Calculated properties

r2SCAN meta-GGA gives B6O18RhSr6Y in R-3 a C_V,m at 50 K of 96 J/(mol K), a C_V,m at 100 K of 253 J/(mol K), a C_V,m at 200 K of 435 J/(mol K), a C_V,m at 298 K of 541 J/(mol K), a C_V,m at 600 K of 691 J/(mol K) and a C_V,m at 1000 K of 752 J/(mol K).